First-principles data

- half-Heusler ScNiBi (F-43m): DFT-r2SCAN average electronic dielectric constant 19.56